First-principles data

| Compound | Symmetry | Functional | Remark | Lattice thermal conductivity anisotropy κ_max/κ_min at 300 K (r2SCAN+U, BTE) | r2SCAN+U BTE phonon thermal conductivity κph in the direction of poorest heat conduction at 300 K [W/(m·K)] | Average κ_lat (r2SCAN+U, 300 K) [W/(m·K)] |
|---|---|---|---|---|---|---|
| Ca6AlCr3Si6O24 | C2/c | Boltzmann equation in r2SCAN+U | without scattering by spins | 1.09 | 9.06 | 9.42 |